[GGA-PBEsol] CoFeHfH3 (space group C2, no. 5): volume of the conventional unit cell (Z = 4) = 190.1 Å³